First-principles data

| Formula | Symmetry | Functional | Magnetic moment [Bohr magnetons per atom] |
|---|---|---|---|
| MgRhGe | P4/nmm | r2SCAN | 0.00 |
| RbFe(HPO3)2 | P63mc | r2SCAN+U | 0.00 |
| L12 Pt3Pb | Pm-3m, no. 221 | PBEsol | 0.00 |
| Ti3V3C | Fd-3m, no. 227 | r2SCAN | 0.10 |